Computed values

Formula & Symmetry & Case & Method & 50% thermal conductivity accumulation frequency [cm^-1] & 90% thermal conductivity accumulation frequency [cm^-1] \\
\hline
orthorhombic MnGaSe$_3$ (manganese gallium selenide) & No. 36 & for T = 600 K & r²SCAN+rVV10 & 46 & 95 \\